Calculated properties

Cd4SSe2Te (P4/mmm) | MACE-MPA-0 (machine-learned potential) | unit cell volume: 196.3 Å³ | number of formula units Z: 1
Bi2S3 (C2/m) | r²SCAN+rVV10 | cell volume: 540.0 Å³ | number of formula units Z: 4